We ran r2SCAN+rVV10 on CsNaBa4Ta6O20 (P4mm, tetragonal) and found that its unit cell volume is 488.3 Å³, its number of formula units Z is 1 and its volume per atom is 15.26 Å³.

When B2 PdCu (Pm-3m) is calculated with rSCAN, the cell volume V is 26.59 Å³ and the number of formula units Z is 1.